| crystal | symmetry | theory | constant-pressure heat capacity at 300 K [J/(mol K)] | specific heat capacity at 300 K [J g⁻¹ K⁻¹] | electronic heat capacity [J/(mol K)] |
|---|---|---|---|---|---|
| AsSc2Te | P6_3/mmc | r2SCAN meta-GGA | 96.8 | 0.332 | 1.6 |